Calculated properties

PBE+D3(BJ) run on CuInO2 (No. 99) finished: conventional cell volume = 48.61 Å³, number of atoms in the cell = 4
HSE06+D3(BJ) run on PtVTe3S (No. 156) finished: conventional cell volume = 133.3 Å³, number of atoms in the cell = 6